Q: What does r²SCAN give for rhombohedral Zr₄WC₅ (R3̄m, rhombohedral)?
A: The cell volume (hexagonal axes) is 372.5 Å³, the number of atoms in the cell is 30 and the volume per atom is 12.42 Å³.

Task: estimate the rigid-ion Morse (force field) result for tetragonal SrCaTi₂O₆ (I4̄2m, tetragonal).
Answer: volume of the unit cell (20 atoms) 234.1 Å³

Q: What does r²SCAN give for NaAlO2 (I-42d)?
A: The volume of the unit cell (16 atoms) is 193.9 Å³.

Task: estimate the r2SCAN+rVV10 result for Tl2OsCl6 (I4/mmm).
Answer: unit cell volume (18 atoms) 454.9 Å³

Q: What does DFT-LDA give for cubic TlRbSe (F4̄3m, cubic)?
A: The unit cell volume (12 atoms) is 429.1 Å³.

Q: What does PBE+D3 give for K3SmGa3B12S12I (P6322)?
A: The unit cell volume is 1313 Å³ and the number of atoms in the cell is 64.

Q: What does HSE give for monoclinic CaPt₃ZnAl (P2/m, monoclinic)?
A: The unit cell volume is 106.2 Å³ and the number of atoms in the cell is 6.

Q: What does GGA-PBE give for cubic RuCo₂Al (Fm3̄m, cubic)?
A: The volume of the unit cell is 200.9 Å³ and the number of atoms in the cell is 16.

Q: What does GGA-PBEsol give for layered hexagonal MgMoN₂?
A: The unit cell volume (8 atoms) is 76.48 Å³.

Q: What does r²SCAN give for tetragonal MnPd₄H (P4/mmm, tetragonal)?
A: The unit cell volume (24 atoms) is 308.9 Å³.

Q: What does r²SCAN give for tetragonal CuPS₃ (P4₂/mnm, tetragonal)?
A: The cell volume V is 421.6 Å³ and the number of formula units Z is 4.

Task: estimate the HSE12s result for orthorhombic Sr₂Au₃Al (Pmm2, orthorhombic).
Answer: cell volume V 155.7 Å³ and number of formula units Z 1

Task: estimate the r²SCAN result for LiO3 (Fdd2).
Answer: unit cell volume 380.5 Å³ and number of atoms in the cell 32

Q: What does GGA-PBEsol give for orthorhombic K₂VBr₃F (Immm, orthorhombic) (remark: not the ground state)?
A: The unit cell volume (14 atoms) is 359.3 Å³.

Q: What does HSE give for orthorhombic RaBaTh₂O₆ (Imm2, orthorhombic)?
A: The volume of the conventional unit cell is 369.8 Å³ and the number of formula units Z is 2.

Task: estimate the r2SCAN+rVV10 result for trigonal Ac₂O₂Te (P3̄m1, trigonal).
Answer: unit cell volume 123.9 Å³, number of atoms in the cell 5 and volume per atom 24.79 Å³